We ran r²SCAN+rVV10 on I4/mcm TiSb2(101) on Pna21 MgGeN2(010) (remark: this method failed a lab check: work of separation) and found that its ideal work of separation is 1.50 J m⁻².